Compound	Symmetry	Theory	Remark	Result
CoGaRe₂	F-43m, no. 216	OFR2	-	conventional cell volume 215.7 Å³; number of formula units Z 4
IrPTe	P2₁/c, no. 14	revTPSS	-	unit cell volume 228.6 Å³; number of formula units Z 4
Fe₂MgMnN	P4/mmm, no. 123	LDA	doubtful	unit cell volume (Z = 1) 50.97 Å³; volume per atom 10.19 Å³
Rb2VCl6	I4/mmm	r2SCAN+U	-	unit-cell volume 493.9 Å³; number of formula units Z 2
Hf6InGaN	P3m1	rVV10	-	volume of the conventional unit cell (9 atoms) 174.0 Å³
Hf2OsRh	Fm-3m	r²SCAN	-	cell volume (16 atoms) 274.2 Å³
LuSbN2F2	P-4m2	GGA-PBE	-	volume of the unit cell 77.45 Å³; number of formula units Z 1
Mg₂O₁₂PbS₃	P6₃/m, no. 176	r²SCAN	-	unit-cell volume (Z = 2) 461.4 Å³; volume per atom 12.82 Å³
CrFeZnIn	P4mm	PBE+rVV10L	-	volume of the conventional unit cell (4 atoms) 60.57 Å³
eitelite C₂MgNa₂O₆	-	HSEsol	-	unit cell volume (hexagonal axes, 33 atoms) 336.9 Å³; volume per atom 10.21 Å³
Ag₅Ca	P6/mmm, no. 191	AM05	-	volume of the conventional unit cell 123.0 Å³; number of formula units Z 1
As₂K₄PSbSn₄	Cm, no. 8	GGA-PBEsol	-	unit cell volume 754.7 Å³; number of formula units Z 2
As₃Bi₃In₇N	R3m, no. 160	GGA-PBEsol	-	unit cell volume (hexagonal axes, Z = 3) 1263 Å³; volume per atom 30.08 Å³
Al₃As₃InP	Pmm2, no. 25	r²SCAN	-	unit cell volume 188.2 Å³; number of formula units Z 1
La₂PtSi₃	Fmmm, no. 69	r²SCAN	-	cell volume V (48 atoms) 1058 Å³
Tl2GeI4	I4/mmm	r²SCAN	-	unit cell volume 584.8 Å³; number of formula units Z 2; volume per atom 41.77 Å³
Ag₆Cu₂Si₂Zn₃	Pmma, no. 51	r²SCAN	-	conventional cell volume 402.2 Å³; number of formula units Z 2; volume per atom 15.47 Å³
PdSc₄Zn₃	P4/mmm, no. 123	r²SCAN	-	unit-cell volume (8 atoms) 146.6 Å³; volume per atom 18.32 Å³
H₂HfSe	R-3m, no. 166	r2SCAN+rVV10	-	volume of the conventional unit cell (hexagonal axes, 24 atoms) 305.5 Å³
C14H12BBrF4O2	P-1	r2SCAN+rVV10	-	unit-cell volume (Z = 2) 686.1 Å³
OS₃Sb₃	P6₃/m, no. 176	GGA-PBEsol	-	unit-cell volume 327.1 Å³; number of atoms in the cell 14
ZrTa2C	Cmmm	r²SCAN	-	cell volume V 130.2 Å³; number of formula units Z 2
MoSe₃TeW	P3m1, no. 156	PET-OMat-S+D3(BJ) (machine-learned potential)	-	volume of the conventional unit cell 125.5 Å³; number of formula units Z 1
Sb₂Sn₂TiZr	P4mm, no. 99	LDA	-	unit cell volume 130.5 Å³; number of formula units Z 1
rock-salt indium nitride	-	optB88-vdW	-	cell volume V (Z = 4) 104.0 Å³
Ga6P5Sb	Cm	MACE-MPA-0+D3(BJ) (machine-learned potential)	-	cell volume V (24 atoms) 508.8 Å³
Bi4Ge3O12	I-43d	PBE0	-	conventional cell volume 1192 Å³; number of atoms in the cell 76
Sc5CuSe5S3	Cm	GGA-PBEsol	-	unit cell volume 623.5 Å³; number of formula units Z 2
Hf3C2	C2/m	r²SCAN	-	unit cell volume 298.2 Å³; number of atoms in the cell 20; volume per atom 14.91 Å³
GaP₂Y	P3m1, no. 156	GGA-PBEsol	-	cell volume 100.5 Å³; number of atoms in the cell 4
GeMg₂P₄Si	I-4, no. 82	GGA-PBEsol	-	cell volume V 341.0 Å³; number of formula units Z 2
RuIr2Ni	P3m1	MACE-MPA-0 (machine-learned potential)	-	cell volume V 54.22 Å³; number of formula units Z 1